Simulation summary

Crystal, Symmetry, Method, Result
BiCrIrO6, P4_2nm, r2SCAN+U, volume of the unit cell 208.1 Å³; number of formula units Z 2; volume per atom 11.56 Å³
Ni2AlP, P2_1/c, DFT (PBEsol), cell volume V (16 atoms) 193.5 Å³
K2CrO3, Cmcm, r2SCAN+U, volume of the unit cell (24 atoms) 430.3 Å³
Sc2Bi, P4/nmm, r2SCAN+rVV10, unit cell volume 145.5 Å³; number of atoms in the cell 6
NbVW2, P2/m, SevenNet-l3i5 (machine-learned potential), unit-cell volume (4 atoms) 63.74 Å³; volume per atom 15.94 Å³
AlB2-type CrB2, P6/mmm, MACE-MPA-0 (machine-learned potential), volume of the conventional unit cell 22.56 Å³; number of formula units Z 1
La4SbP3, Pm-3m, PET-MAD-S 1.6 (machine-learned potential), unit-cell volume 234.7 Å³; number of formula units Z 1
La5Tl2, C2/c, DFT (r2SCAN), volume of the unit cell (Z = 4) 943.3 Å³; volume per atom 33.69 Å³
KCm(NH2)4, C2/c, DFT (r2SCAN), unit cell volume (56 atoms) 640.6 Å³; volume per atom 11.44 Å³
Pb2Al2O5, Immm, SevenNet-l3i5 (machine-learned potential), volume of the conventional unit cell (18 atoms) 382.8 Å³
BaSr7In4O12Cl4, Cm, r2SCAN+rVV10, cell volume V (56 atoms) 976.1 Å³
YCuOS, P4/nmm, MACE-MPA-0+D3(BJ) (machine-learned potential), cell volume 118.3 Å³; number of atoms in the cell 8; volume per atom 14.78 Å³
SrHfO3, Pnma, hybrid DFT (HSE06), unit cell volume 273.0 Å³; number of formula units Z 4
Ge5Si, P2_1/m, PET-MAD-S 1.6 (machine-learned potential), volume of the conventional unit cell (Z = 2) 268.8 Å³
HgZnO2, P3m1, DFT (PBEsol), unit cell volume (4 atoms) 57.03 Å³
Al7W12MoO48, P1, DFT (r2SCAN), cell volume (68 atoms) 1065 Å³
TaZr2Mn, Immm, r2SCAN+rVV10, cell volume V (Z = 2) 143.7 Å³; volume per atom 17.96 Å³
Ba2ZnWO6, Fm-3m, PET-MAD-S 1.6+D3(BJ) (machine-learned potential), cell volume 530.8 Å³; number of atoms in the cell 40
Al3PAs2, P-3m1, GFN1-xTB (tight binding), unit cell volume 100.2 Å³; number of atoms in the cell 6
CaCdGe, P4/nmm, hybrid DFT (HSE06), cell volume V (6 atoms) 144.3 Å³
Cs4Au3NH2, Amm2, r2SCAN+rVV10, cell volume (Z = 2) 565.4 Å³
CaSc8SiS10, P1, DFT (r2SCAN), unit cell volume (20 atoms) 407.0 Å³
Nb2Hf2GeSi, P4mm, hybrid DFT (HSE06), unit cell volume 106.6 Å³; number of formula units Z 1
FeZn, Pm-3m, DFT-LDA, volume of the conventional unit cell 22.57 Å³; number of atoms in the cell 2
AuF3, P6_122, r2SCAN+rVV10, volume of the conventional unit cell 356.2 Å³; number of formula units Z 6
NaAlO2, I-42d, MS2, unit cell volume (Z = 4) 193.4 Å³; volume per atom 12.09 Å³
Sr(ClO3)2, Fdd2, r2SCAN+rVV10, volume of the unit cell 1061 Å³; number of formula units Z 8
BaSrAl4O4Se4, C222, MACE-MPA-0 (machine-learned potential), unit-cell volume 638.5 Å³; number of formula units Z 2
GaAlTe2, P-6m2, DFT (r2SCAN), volume of the conventional unit cell 258.0 Å³; number of formula units Z 2; volume per atom 32.25 Å³
Ta5VN6, P-6, BLYP, volume of the unit cell (12 atoms) 139.8 Å³
cubic Si3N4, -, PET-OMAD-S (machine-learned potential), cell volume V (Z = 8) 464.9 Å³
KZn2Bi2, I4/mmm, r2SCAN+rVV10, unit cell volume 285.7 Å³; number of atoms in the cell 10